Nb₄Na₂O₁₁ [Cc]; r²SCAN shifted to the HSE06 gap; long-wavelength refractive index: 2.21; high-frequency relative permittivity: 4.89; real part of the complex refractive index at 589 nm: 2.29; optical anisotropy Δn in the long-wavelength limit: 0.106; birefringence at a wavelength of 589 nm: 0.123; Abbe coefficient: 21
GaLiCs₂P₂ [Ibam]; r²SCAN+rVV10 shifted to the HSE06 gap; long-wavelength refractive index: 2.58; high-frequency relative permittivity: 6.68; real part of the complex refractive index at 589 nm: 2.89; optical anisotropy Δn in the long-wavelength limit: 0.173; birefringence at a wavelength of 589 nm: 0.300; photon energy at which the direct absorption coefficient reaches 1 μm⁻¹: 2.35 eV
TiSrF₅ [P2₁/c]; r²SCAN+U shifted to the HSE06 gap; long-wavelength refractive index: 1.52; high-frequency relative permittivity: 2.31; real part of the complex refractive index at 589 nm: 1.53; optical anisotropy Δn in the long-wavelength limit: 0.031; birefringence at a wavelength of 589 nm: 0.032; Abbe coefficient: 70
Ba2GdNbO6 [Fm-3m]; r²SCAN shifted to the HSE06 gap; long-wavelength refractive index: 2.06; high-frequency relative permittivity: 4.25; real part of the complex refractive index at 589 nm: 2.11; Abbe coefficient: 31; photon energy at which the direct absorption coefficient reaches 1 μm⁻¹: 4.45 eV; calculated absorption edge offset above Eg: 0.01 eV
Cs₂PS₅ [P-1]; r²SCAN+rVV10 shifted to the HSE06 gap; long-wavelength refractive index: 2.03; high-frequency relative permittivity: 4.11; real part of the complex refractive index at 589 nm: 2.11; optical anisotropy Δn in the long-wavelength limit: 0.211; birefringence at a wavelength of 589 nm: 0.251; Abbe coefficient: 17
MgAgF₃ [R-3]; r²SCAN shifted to the HSE06 gap; long-wavelength refractive index: 1.53; high-frequency relative permittivity: 2.33; real part of the complex refractive index at 589 nm: 1.54; optical anisotropy Δn in the long-wavelength limit: 0.005; birefringence at a wavelength of 589 nm: 0.005; Abbe coefficient: 56
Na₂ZnU₂(C₂O₄)₆·4H₂O [P-1]; r²SCAN+U shifted to the HSE06 gap; long-wavelength refractive index: 1.67; high-frequency relative permittivity: 2.78; real part of the complex refractive index at 589 nm: 1.69; optical anisotropy Δn in the long-wavelength limit: 0.074; birefringence at a wavelength of 589 nm: 0.084; Abbe coefficient: 36
Na₄Cd₃(CO₃)₄(OH)₂ [P2₁/c]; r²SCAN+rVV10 shifted to the HSE06 gap; long-wavelength refractive index: 1.65; high-frequency relative permittivity: 2.72; real part of the complex refractive index at 589 nm: 1.67; optical anisotropy Δn in the long-wavelength limit: 0.088; birefringence at a wavelength of 589 nm: 0.093; Abbe coefficient: 56